- Al2EuO8Si2 (space group P-3c1): DFT-r2SCAN ΔE_hull 0.0 meV atom⁻¹, cohesive energy of the solid 6.42 eV/atom, crystal density 3.64 g/cc
- As2CoNiY (space group P4/nmm): MACE-MPA-0 (machine-learned potential) isotropic shear modulus μ (Hill approximation) 47.81 GPa, E_VRH 127.6 GPa, elastic stiffness constant C11 200.0 GPa, elastic stiffness constant C12 83.06 GPa, elastic stiffness constant C13 102.6 GPa, elastic stiffness constant C33 178.1 GPa
- C4H12I3O2S2Tl (space group C2/c): r2SCAN+rVV10 average QTAIM atomic volume of Tl 22.6 Å^3, average QTAIM atomic volume of H 6.8 Å^3, average QTAIM atomic volume of C 11.2 Å^3, average QTAIM atomic volume of O 16.5 Å^3, average QTAIM atomic volume of S 17.9 Å^3, average QTAIM atomic volume of I 54.0 Å^3
- C12H10Cl2N2 (space group P-1): r2SCAN+rVV10 atomic volume 10 Å^3/atom
- ZnAlPSe (space group R3m), (01-18) surface, ending in ZnAlPSe over ZnAlPSe, from the bulk band edges: DFT-r2SCAN E_vac − E_CBM 3.6 eV
- Co3Ge2In2 (space group C2/m): DFT-r2SCAN EFG tensor eigenvalue Vzz for In 10.7 ×10²¹ V/m², ηQ(In) 0.87, unsigned quadrupole coupling constant (QCC) of In 200 MHz, maximum indium nuclear quadrupole resonance (NQR) frequency 31.2 MHz, EFG tensor eigenvalue Vzz for Ge 18.0 ×10²¹ V/m², ηQ(Ge) 0.49
- PdPtSn2Zr2 (space group Pm): DFT-r2SCAN number of electrons in occupied 5s states per Sn atom 1.4, occupied Sn 5s band centre relative to the VBM -7.57 eV, number of electrons in occupied 5p states per Sn atom 3.1, occupied Sn 5p band centre relative to the VBM -2.50 eV
- Cl2Mn2Te(130) slab (space group Ibam): r2SCAN+rVV10 E_surf 0.3 J m-2
- O8Se3Te (space group Pm): HSE06+D3 (remark: doubtful: two programs disagree under rev-vdW-DF2) calculated band gap 4.8 eV
- RhSSb (space group P213), positive charge carriers (holes): r2SCAN + SOC (remark: The undoped crystal's own electrons and holes change the coefficient by 10 μV/K or more up to 10¹⁸ per cm³ at 900 K, and the second set's often at heavier doping and lower temperature too. Those values hang on the gap, and on giving electrons and holes the same relaxation time. r2SCAN usually makes a gap too narrow. HSE06 gives these bands a gap of 1.43 eV) (PF/τ)_max (300 K) 20 ×10¹⁰ W/(m K² s), (PF/τ)_max (600 K) 50 ×10¹⁰ W/(m K² s), (PF/τ)_max (900 K) 71 ×10¹⁰ W/(m K² s)
- HgMgS2 (space group I-42d): DFT-HSE06 calculated band gap 2.3 eV
- CeCu2S4Tl2 (space group C2/m): DFT-r2SCAN ΔE_hull 0.0 meV atom⁻¹, cohesive energy of the solid 4.07 eV/atom, crystal density 6.47 g/cc, energy of formation including the spin-orbit interaction -0.957 eV/atom
- Mg3O6Te (space group R3), C_O center, 9b site (0.04, 0.7, 0.77), under growth conditions most favorable to the defect: r2SCAN with HSE06 band edges (remark: further charges may be stable) midgap formation energy 6.90 eV
- Cu3Ni3Sn2 (space group Fmmm), (100) plane strained biaxially by -1.5%: DFT-PBEsol wavenumber of the lowest-lying optical phonon at the Brillouin zone centre (negative if imaginary) 73.61 cm^-1
- La3Si2Zn4 (space group C2/m): DFT-r2SCAN EFG tensor eigenvalue Vzz for Si -1.78 ×10²¹ V/m², ηQ(Si) 0.10
- CuNb13O33 (space group C2/m): DFT-r2SCAN average Bader charge of Cu 0.71 e, average Bader charge of Nb 2.89 e, average Bader charge of O -1.16 e
- Pb5As3O9Cl (space group P63/m): DFT-r2SCAN energy separation between the two highest valence bands 0.00 eV
- Bi5Ir2O12 (space group C2/m): DFT-r2SCAN net spin moment 0.0 μB per atom
- Pb4Se5Sn (space group R-3m), ε = +2.4% along [1-100], all other strain components zero: DFT-HSE06 calculated band gap 0.5 eV
- Sr0.5Pb0.5SnO3/BaSn0.25Ti0.75O3 on GdScO3(001): a dielectric-dependent hybrid + SOC (remark: this method failed a lab check: barrier for electrons) ΔEc (BaSn0.25Ti0.75O3 relative to Sr0.5Pb0.5SnO3) -0.408 eV
- zincblende SeZn (space group F-43m), Ru_Zn center: r2SCAN with HSE06 band edges FWHM at 300 K of the luminescence from electron capture by a centre of charge +1 0.30 eV
- Ge3Ni4PtY2 (space group P-4m2): DFT-r2SCAN Im ε_inter at ħω = 0.5 eV 72, Im ε_inter at ħω = 0.75 eV 40, Im ε_inter at ħω = 1 eV 29, Im ε_inter at ħω = 1.25 eV 21, Im ε_inter at ħω = 1.5 eV 17, Im ε_inter at ħω = 2 eV 16
- AsN (space group C2/m): DFT-HSE06 calculated band gap 2.2 eV
- AgCuInMg (space group F-43m): DFT-r2SCAN single-crystal elastic constant C11 102 GPa, single-crystal elastic constant C12 78.8 GPa, single-crystal elastic constant C44 60.6 GPa
- BO6Y3 (space group Cmc21): DFT-r2SCAN longitudinal e_max 0.93 C/m2, maximum longitudinal piezoelectric coefficient d33* 4.9 pC/N, highest shear-mode piezoelectric charge coefficient 8.8 pC/N, hydrostatic piezoelectric strain coefficient (magnitude) 4.9 pC/N, highest longitudinal piezoelectric coefficient g 37.9 mV m/N, highest electromechanical coupling constant K² (thickness mode) 2.7 %
- Co4Ga3Ge (space group P4/mmm), (110) surface: DFT-r2SCAN E_surf 1.4 J m-2
- AgAuPdSc(100) slab (space group I-4m2), 6.0 Å thick film: DFT-HSE06 calculated band gap 0.0 eV
- Bi2GeNiO6 (space group R3): r2SCAN+U shifted to the HSE06 gap absorption threshold for vertical transitions at α = 1 μm⁻¹ 4.22 eV, calculated excess of the optical onset over the energy gap 0.16 eV, absorption threshold for vertical transitions at α = 10 μm⁻¹ 4.49 eV, optical absorption coefficient for vertical transitions at a wavelength of 589 nm 0.00 per μm, ideal solar conversion efficiency of a 0.5 micron thick PV cell without phonon-assisted absorption 0.0 %
- C2NTi6 (space group P42/mnm): DFT-r2SCAN average linear thermal expansion coefficient at 300 K 5.4 10⁻⁶/K, mean αL (300–1000 K) 6.7 10⁻⁶/K, fully quasi-harmonic thermal expansion coefficient at 300 K 5.5 10⁻⁶/K, electronic contribution to the CTE 0.1 10⁻⁶/K, average Gruneisen parameter at 300 K 1.26, thermal pressure coefficient at 300 K 3.2 MPa/K
- full-Heusler Fe2SiV(100) slab, terminated by a half-occupied layer of Fe, with VSi beneath: DFT-r2SCAN outward relaxation of surface Fe atoms relative to the slab center -0.05 Å
- Cs2HgO4Sn (space group I-4): r2SCAN+rVV10 net spin moment 0.0 μB per atom
- Tl2PbOsO6 (space group R-3): r2SCAN shifted to the HSE06 gap + SOC long-wavelength refractive index 3.93, high-frequency relative permittivity 15.4, n at 589 nm 2.60, double refraction at long wavelengths 0.097, refractive-index anisotropy at 589 nm 0.144, absorption threshold for vertical transitions at α = 1 μm⁻¹ 0.81 eV